DFT results

| compound | symmetry | theory | result |
|---|---|---|---|
| low-temperature phase MnBi | P63/mmc | DFT (r2SCAN) | volume of the conventional unit cell (Z = 2) 97.40 Å³ |
| Cu$_{7}$Ge$_{2}$ | P2$_{1}$/m | DFT (r2SCAN) | volume of the conventional unit cell 220.1 Å³; number of formula units Z 2 |
| HfZrPt$_{2}$Ga$_{4}$ | Amm2 | hybrid DFT (HSE06) | volume of the conventional unit cell 267.4 Å³; number of formula units Z 2 |
| NaSbO$_{2}$ | C2/c | DFT (r2SCAN) | volume of the conventional unit cell (16 atoms) 247.4 Å³ |